Crystal	Symmetry	Case	Theory	Remark	Result
ScAuGaAl	Pmmm	-	r2SCAN	-	imaginary part of the dielectric constant due to interband transitions at 3 eV 13; imaginary part of the dielectric constant due to interband transitions at 5 eV 9.6
Pr₆N₃S₄Br(103) slab	Pnma	Br (out of SBr) termination above PrS, PrBr, S, S (out of SBr) and S	r2SCAN	4f levels left out	average surface stress (fxx + fyy)/2 (positive in tension) 0.1 N/m
Cd(OH)2	Cm	electrons	r²SCAN + SOC	-	absolute Seebeck coefficient S(T = 300 K) at doping level N = 1e+18 cm⁻³ -352 uV/K; absolute Seebeck coefficient S(T = 300 K) at doping level N = 1e+19 cm⁻³ -167 uV/K; absolute Seebeck coefficient S(T = 300 K) at doping level N = 1e+20 cm⁻³ -47 uV/K
Co2N	Cmmm	-	r2SCAN	-	Co–N nearest-neighbor distance 1.80 Å
Mg₃Mn₂O₈	Cmce	-	r²SCAN+U	-	rms atomic displacement of magnesium per Cartesian direction at 298 K 0.078 Å; rms atomic displacement of manganese per Cartesian direction at 298 K 0.063 Å; rms atomic displacement of oxygen per Cartesian direction at 298 K 0.080 Å
CaTiPt₂	P4/mmm	-	r2SCAN	-	Fermi-level DOS including spin-orbit effects 0.71 per eV per atom; binding energy per atom relative to free atoms (SOC included) 5.19 eV/atom
KTe₂	C2/c	-	r²SCAN+rVV10	-	theoretical Eg 0.00 eV
Ca₂AgSb	Fm3̄m	-	PBEsol	-	minimum optical phonon frequency ω_min at the Γ point (imaginary modes negative) 64.67 cm^-1